formula, symmetry, system, functional, remark, result
CaMgVI6 (calcium magnesium vanadium iodide), P312, -, PBEsol+DMFT, -, maximum long-time d-shell magnetic moment in the paramagnetic phase 3.015 μB; largest instantaneous d-shell magnetic moment 3.100 μB
S2SeY2 (101) surface, Pnma, -, r2SCAN meta-GGA, perhaps lowered by a distortion, surface energy 0.65 J m⁻²
K2SrSnCl6 (potassium strontium tin chloride), R3, -, r²SCAN+rVV10 shifted to the HSE06 gap, -, "E_onset (direct absorption, α = 1/μm) 4.66 eV; calculated optical absorption onset relative to Eg 0.01 eV; E_onset (direct absorption, α = 10/μm) 4.83 eV; α_dir(589 nm) 0.00 per μm; theoretical maximum power conversion efficiency of a 0.5 μm thick solar cell from direct absorption 0.0 %"
a-Si0.4N0.4O0.2, -, "Ir substituting for Si, site-averaged", HSE06 hybrid DFT, this method failed its lab check in oxides; a learned potential made the glass, (0/+) CTL above the VBM 0.91 eV; (0/+) CTL below the CBM 3.78 eV; (-/0) CTL above the VBM 2.10 eV; (-/0) CTL below the CBM 2.58 eV; (2-/-) CTL above the VBM 3.28 eV; (2-/-) CTL below the CBM 1.41 eV
Ta4V3, P6/mmm, -, PET-OMAD-S (machine-learned potential), -, VRH shear modulus G 54.75 GPa; VRH Young's modulus 149.0 GPa; single-crystal elastic constant C11 242.9 GPa; single-crystal elastic constant C12 142.5 GPa; single-crystal elastic constant C13 135.5 GPa; single-crystal elastic constant C33 295.2 GPa
Sr-Cu-In compound SrCuIn6, P4/mmm, -, r2SCAN meta-GGA, -, bulk modulus B 49 GPa
ZrSe3 (zirconium selenide), P21/m, "3d core orbital of selenium, reference: 2H-NbSe2, in space group 194", r2SCAN meta-GGA, -, binding energy with respect to the top of the valence band 53.69 eV; shift in binding energy 0.59 eV; initial-state shift 0.10 eV; screening contribution to ΔEB 0.49 eV
Sr2Mg2As3 (strontium magnesium arsenide), C2/m, electrons in the conduction band, r²SCAN + SOC, "The undoped crystal's own electrons and holes change the coefficient by 10 μV/K or more up to 10¹⁸ per cm³ at 600 K and up to 10¹⁹ at 900 K, and the second set's often at heavier doping and lower temperature too. Those values hang on the gap, and on giving electrons and holes the same relaxation time. r2SCAN usually makes a gap too narrow. HSE06 gives these bands a gap of 1.00 eV", Seebeck coefficient at 300 K and a carrier concentration of 1e+18 cm⁻³ -513 uV/K; Seebeck coefficient at 300 K and a carrier concentration of 1e+19 cm⁻³ -316 uV/K; Seebeck coefficient at 300 K and a carrier concentration of 1e+20 cm⁻³ -129 uV/K